Simulation summary

With r2SCAN+rVV10, we obtain for trigonal O₃SbTl (space group P3̄1c, trigonal) a mean time between polar-phonon emission events for a hot hole of 3.7 fs, a hot-hole energy loss rate via polar optical phonon emission of 14.340 eV/ps, an effective mass of hot holes of 0.894 m₀ and a Pekar factor 1/ε_∞ − 1/ε_0 for hot-carrier cooling of 0.1414.